formula & symmetry & case & method & remark & result \\
\hline
Sc7Mg2 & P-31m & - & r²SCAN & - & permittivity at 633 nm (ε1) -4.5; permittivity at 633 nm (ε2) 15 \\
AuCu$_4$Pd$_3$ & P4/mmm & - & r²SCAN & - & interband ε2 (0.5 eV) 37; interband ε2 (0.75 eV) 36; interband ε2 (1 eV) 32; interband ε2 (1.25 eV) 32; interband ε2 (1.5 eV) 27; interband ε2 (2 eV) 16 \\
AgCu$_3$ & C2/c & - & r²SCAN & - & formation energy 0.10 eV per atom \\
InPd$_7$ & - & (100) slab, t ≈ 8 Å, outermost In atoms replaced with Cd & r2SCAN-L & - & density of states within about 0.2 eV of the Fermi level 1.403 states/eV per atom \\
SnY$_4$AsS$_2$ & P2/m & - & GGA-PBEsol & - & formation energy -1.63 eV per atom \\
(010)-oriented Cd$_2$HgTe$_2$Se surface & Cmc2$_1$ & outermost layer HgTe$_2$Se, subsurface 2 Cd & r2SCAN+rVV10 & - & tensile surface stress averaged over directions 0.3 N/m \\
orthorhombic CuS & Cmcm & - & HSE06 + spin-orbit coupling & - & undoped conductivity over relaxation time (a, 300 K) 400 ×10¹⁸ per Ω m s; undoped conductivity over relaxation time (a, 600 K) 400 ×10¹⁸ per Ω m s; undoped conductivity over relaxation time (a, 900 K) 390 ×10¹⁸ per Ω m s; undoped conductivity over relaxation time (b, 300 K) 400 ×10¹⁸ per Ω m s; undoped conductivity over relaxation time (b, 600 K) 390 ×10¹⁸ per Ω m s; undoped conductivity over relaxation time (b, 900 K) 390 ×10¹⁸ per Ω m s \\
CsBe4(BO3)3 & Pnma & - & r²SCAN & - & mean Bader charge (Cs) 0.89 e; mean Bader charge (Be) 1.76 e; mean Bader charge (B) 2.42 e; mean Bader charge (O) -1.69 e \\
In0.5625Al0.4375As/In0.0625Al0.9375As0.5625Sb0.4375 on InP(001) & - & - & HSE06 + spin-orbit coupling & - & electron barrier from the first layer into the second 0.470 eV; hole barrier from the first layer into the second -0.230 eV; calculated first layer's gap 1.293 eV; calculated second layer's gap 1.533 eV \\
LiPb2OsO6 & I4/m & - & r²SCAN & - & states at Fermi level with spin-orbit coupling 0.21 per eV per atom \\
Zn$_2$Pd$_7$Sr$_3$ & R$\bar{3}$m & - & r²SCAN & - & colour CIELAB (L*) 80; colour CIELAB (a*) 0.00; colour CIELAB (b*) 4; colour CIELAB (C*) 4 \\
AuCl & I4$_1$/amd & Au vacancy ($\mathrm{V_{Au}}$) & r2SCAN+rVV10 with HSE06 band edges & further charges may be stable & zero phonon line (electron capture at charge 0) 1.88 eV \\
Hf2PtS6 & P-3m1 & - & r2SCAN+D3(BJ) & - & lowest optical phonon at the zone centre (negative if imaginary) 21.65 cm⁻¹ \\
HfMg$_5$ & P4/mmm & - & r²SCAN & - & mean Bader charge (Mg) 0.37 e; mean Bader charge (Hf) -1.83 e \\
BiInPd$_2$ & Pbcm & - & r²SCAN & - & width of hyperbolic range 0.00 eV; mean interband ε2 from 800 to 2500 nm 55 \\
Dy & Im-3m & - & r²SCAN & - & mean Bader charge (Dy) 0.00 e \\